Computed values

Formula & Symmetry & Case & Functional & d_max from Ga to its first coordination shell [Å] & Perpendicular strain ε⊥ along the (100) normal [%] \\
\hline
sodium gallium chromium oxide NaGaCr2O8 & C2/m & +1.2% biaxial strain in the (100) plane & DFT-HSE06 & 1.982 & -0.812 \\